MACE-MPA-0 (machine-learned potential) gives YNi2Zn4 (P42/mnm) a unit cell volume of 218.3 Å³, a number of atoms in the cell of 14 and a volume per atom of 15.59 Å³. r²SCAN+rVV10 gives Cs₂AgYCl₆ (Fm3̄m) a unit cell volume (Z = 4) of 1199 Å³.